Computed values

According to LDA, Ge4Se3S (space group No. 36) has a unit cell volume (32 atoms) of 662.8 Å³.
At the HSEsol level, B1 silver monobromide shows a unit cell volume of 186.2 Å³, a number of atoms in the cell of 8 and a volume per atom of 23.28 Å³.